First-principles data

- Fe7Ni (Cmmm), +3.6% biaxial strain in the (001) plane: GGA-PBEsol lattice constant a 2.906 Å, lattice constant b 4.070 Å, lattice constant c 15.28 Å, density 8.264 g/cm³, mean distance to the nearest neighbour 2.397 Å, shortest distance from Ni to its first shell of neighbours 2.397 Å
- ordered Ba$_{0.5}$Sr$_{0.5}$O$_{2}$ (No. 12): r2SCAN meta-GGA (remark: without LO-TO splitting) top optical phonon 910 cm⁻¹